With r2SCAN+rVV10, we obtain for orthorhombic Ge3TeSe2 (space group Cmc2_1) a bulk modulus K of 30 GPa. Calculations on orthorhombic Ag2ZnSiS4 (space group Pmn2_1) with r2SCAN yield a bulk modulus K of 67 GPa. Calculations on cubic TiRhCo4 (space group F-43m) with MACE-MPA-0 (machine-learned potential) yield a bulk modulus K of 206 GPa. Calculations on hexagonal Y2Co2Te (space group P6_3/mmc) with r2SCAN yield a bulk modulus K of 83 GPa. With r2SCAN, we obtain for BaLa2MnN4 (space group Cmcm) a bulk modulus K of 100 GPa. Calculations on tetragonal AgSn3 (space group P4/mmm) with PBEsol yield a bulk modulus K of 59 GPa. Calculations on hexagonal La4Au9Al13 (space group P-6m2) with r2SCAN yield a bulk modulus K of 108 GPa. Calculations on cubic Sc3Al (space group Pm-3m) with r2SCAN yield a bulk modulus K of 65 GPa. Calculations on rhombohedral SrMgPdAg (space group R3m) with r2SCAN yield a bulk modulus K of 43 GPa. With r2SCAN, we obtain for rhombohedral Co3Ni4Al4Si14 (space group R-3m) a bulk modulus K of 145 GPa. With r2SCAN+U, we obtain for monoclinic Ca2NiWO6 (space group P2_1/c) a bulk modulus K of 160 GPa. Calculations on orthorhombic Ni5AlAs2 (space group Immm) with r2SCAN yield a bulk modulus K of 171 GPa. Calculations on La5AgAl4 (space group P4/mmm) with r2SCAN yield a bulk modulus K of 51 GPa. Calculations on trigonal Ta2W7 (space group P-3m1) with EAM (force field) yield a bulk modulus K of 282 GPa. With r2SCAN+U, we obtain for tetragonal Ti2TaO6 (space group P-42_1m) a bulk modulus K of 227 GPa. Calculations on orthorhombic La3RuTe (space group Pnma) with r2SCAN+rVV10 yield a bulk modulus K of 42 GPa.